{"formula": "Sb3Te", "sg": "Cmcm", "xc": "r2SCAN+rVV10", "energy above hull [meV/atom]": 93, "cohesive energy [eV/atom]": 2.68, "states at Fermi level [per eV per atom]": 0.48, "unenhanced Sommerfeld coefficient [mJ/(mol K²)]": 4.48, "density [g/cm³]": 6.68, "formation energy with spin-orbit coupling [eV/atom]": 0.036}
{"formula": "Sn3P2Se6", "sg": "P-3", "xc": "r2SCAN+rVV10", "energy above hull [meV/atom]": 151, "cohesive energy [eV/atom]": 3.28, "states at Fermi level [per eV per atom]": 0.011, "unenhanced Sommerfeld coefficient [mJ/(mol K²)]": 0.3, "density [g/cm³]": 5.00, "formation energy with spin-orbit coupling [eV/atom]": -0.205}
{"formula": "LaSb3O9", "sg": "Cmcm", "xc": "r²SCAN", "vibrational entropy (50 K) [J/(mol K)]": 16, "vibrational entropy (100 K) [J/(mol K)]": 58, "vibrational entropy (200 K) [J/(mol K)]": 155, "vibrational entropy (298 K) [J/(mol K)]": 240, "vibrational entropy (600 K) [J/(mol K)]": 430, "vibrational entropy (1000 K) [J/(mol K)]": 586}
{"formula": "CaCuGe", "sg": "P6̄m2, No. 187", "xc": "r²SCAN", "energy above hull [meV/atom]": 21, "cohesive energy [eV/atom]": 3.78, "states at Fermi level [per eV per atom]": 0.36, "unenhanced Sommerfeld coefficient [mJ/(mol K²)]": 2.52, "density [g/cm³]": 4.90}